First-principles data

compound  space group  system  method  superconducting temperature by anisotropic Eliashberg theory in r2SCAN, with any correction for spin-orbit coupling [K]
tetragonal Li2Pd2H5  P4/mmm  spin-orbit: if heavy  anisotropic Eliashberg theory in r2SCAN  4.8
rhombohedral Y2Rh3Cu  R-3m  spin-orbit: if heavy  anisotropic Eliashberg theory in r2SCAN  0.3
tetragonal Zr8N5  P-4m2  -  anisotropic Eliashberg theory in r2SCAN  0.4